formula; space group; method; average Bader volume of Ca [Å^3]; average Bader volume of V [Å^3]; average Bader volume of O [Å^3]
Ca3V10O25; P1, No. 1; r2SCAN+U; 13.1; 6.9; 14.3